Simulation summary

DFT (r2SCAN) run on Si(100) with a Mo3Si overlayer finished: interface energy E_int = 1.53 J m⁻²
DFT (r2SCAN) run on ZnO(10-10) with a Nb2Se3 overlayer finished: interface energy E_int = 1.16 J m⁻²
DFT (r2SCAN) run on InAlAs2(001) with an AuGa2 overlayer finished: interface energy E_int = 0.53 J m⁻²
DFT (r2SCAN) run on CdZnTe2(001) with a Ti5Si3 overlayer finished: interface energy E_int = 0.723 J m⁻²
DFT (r2SCAN) run on YPt3 on InAlP2(001) finished: interface energy E_int = 0.07 J m⁻²
DFT (r2SCAN) run on Si(100) with a CoSi2 overlayer finished: interface energy E_int = 1.25 J m⁻²
DFT (r2SCAN) run on Si(111) with a TiSi overlayer finished: interface energy E_int = 1.32 J m⁻²
DFT (r2SCAN) run on Si(100) with an Y5Si3 overlayer finished: interface energy E_int = 0.47 J m⁻²
DFT (r2SCAN) run on 4H-SiC(0001) with a Cr3Ge overlayer finished: interface energy E_int = 2.44 J m⁻²
DFT (r2SCAN) run on AlGaSb2(001) with a WSi2 overlayer finished: interface energy E_int = 2.20 J m⁻²
DFT (r2SCAN) run on Si(100) with a HfSi overlayer, with interfacial P finished: interface energy E_int = 1.56 J m⁻²
DFT (r2SCAN) run on Si(110) with a PtIn2 overlayer finished: interface energy E_int = 0.80 J m⁻²
DFT (r2SCAN) run on GaAs(100) with a TaSi2 overlayer finished: interface energy E_int = 1.66 J m⁻²
DFT (r2SCAN) run on AlAs(110) with a ScAs overlayer finished: interface energy E_int = 0.73 J m⁻²
DFT (r2SCAN) run on Sc3RuC4 on AlGaN2(10-10) finished: interface energy E_int = 1.03 J m⁻²
DFT (r2SCAN) run on Si(100) with a ZrSi2 overlayer, with interfacial La finished: interface energy E_int = 0.50 J m⁻²
DFT (r2SCAN) run on IrSn2 on diamond(001) finished: interface energy E_int = 4.71 J m⁻²
DFT (r2SCAN) run on β-Ga2O3(100) with a GdB6 overlayer finished: interface energy E_int = -2.61 J m⁻²
DFT (r2SCAN) run on Ga2AsSb(001) with a Ta overlayer finished: interface energy E_int = 0.281 J m⁻²
DFT (r2SCAN) run on ZnO(000-1) with an AuPb2 overlayer finished: interface energy E_int = 0.90 J m⁻²
DFT (r2SCAN) run on Y3Si5 on Ge(001) finished: interface energy E_int = -0.02 J m⁻²
DFT (r2SCAN) run on diamond(100) with an Er3Si5 overlayer finished: interface energy E_int = 3.58 J m⁻²
DFT (r2SCAN) run on SiGe(100) with a LaSe overlayer finished: interface energy E_int = 0.63 J m⁻²
DFT (r2SCAN) run on Si(111) with a CoSn2 overlayer finished: interface energy E_int = 0.57 J m⁻²
DFT (r2SCAN) run on ZrSi on BP(110) finished: interface energy E_int = 1.38 J m⁻²
DFT (r2SCAN) run on BP(110) with an Ag overlayer finished: interface energy E_int = 1.88 J m⁻²
DFT (r2SCAN) run on Mg2La on AlGaN2(000-1) finished: interface energy E_int = 0.03 J m⁻²
DFT (r2SCAN) run on CuAl2 on diamond(001) finished: interface energy E_int = 3.68 J m⁻²
DFT (r2SCAN) run on PdH on SiGe(110) finished: interface energy E_int = -0.83 J m⁻²
DFT (r2SCAN) run on GaN(10-10) with a Hf3Rh5 overlayer finished: interface energy E_int = 0.49 J m⁻²
DFT (r2SCAN) run on c-BN(110) with a TaNi2Ga overlayer finished: interface energy E_int = 3.66 J m⁻²
DFT (r2SCAN) run on SiGe(100) with a NiZn overlayer finished: interface energy E_int = 0.65 J m⁻²